Calculated properties

According to r2SCAN+rVV10, AlSiS [R-3m, #166] has a magnetic moment per atom of 0.00 μ_B/atom.
At the r²SCAN level, SrCa3Pd [Pm-3m] shows a magnetic moment per atom of 0.07 μ_B/atom.
According to r²SCAN, La5Ag2Sn [I4/mcm, #140] has a magnetic moment per atom of 0.14 μ_B/atom.
At the r²SCAN level, Co3BeSi2P2 [R-3m, #166] shows a magnetic moment per atom of 0.00 μ_B/atom.
According to r2SCAN+rVV10, Cs3PaPu2Se6 [C2/m, #12] has a magnetic moment per atom of 1.00 μ_B/atom.
At the r2SCAN+U+rVV10 level, CdCoCl4 [C2/m, #12] shows a magnetic moment per atom of 0.00 μ_B/atom.
According to r²SCAN, Fe3Co4Si [P4/mmm] has a magnetic moment per atom of 1.96 μ_B/atom.
According to r²SCAN, Sr3Ga2O6 [I4/mmm, #139] has a magnetic moment per atom of 0.00 μ_B/atom.